BaRuSbO6 (P312)
functional: r2SCAN and HSE06
remark: signs depend on the cell's orientation
piezoelectric stress coefficient (e14): 0.00 C/m²
piezoelectric stress coefficient (e22): -0.37 C/m²

doubly ordered perovskite NaYNiWO6
functional: r2SCAN+U and HSE06
remark: signs depend on the cell's orientation
piezoelectric stress coefficient (e34): 0.50 C/m²
piezoelectric stress coefficient (e36): 0.00 C/m²

Sc4Ti3O12 (P1)
functional: r2SCAN
remark: signs depend on the cell's orientation
piezoelectric stress coefficient (e11): -1.15 C/m²
piezoelectric stress coefficient (e12): -1.55 C/m²
piezoelectric stress coefficient (e13): -0.61 C/m²
piezoelectric stress coefficient (e14): 0.04 C/m²
piezoelectric stress coefficient (e15): 0.07 C/m²
piezoelectric stress coefficient (e16): 0.70 C/m²

Zr2(PO4)2(SO4) (Cc)
functional: r2SCAN
remark: signs depend on the cell's orientation
piezoelectric stress coefficient (e31): 0.00 C/m²
piezoelectric stress coefficient (e32): -0.04 C/m²
piezoelectric stress coefficient (e33): -0.02 C/m²
piezoelectric stress coefficient (e35): 0.06 C/m²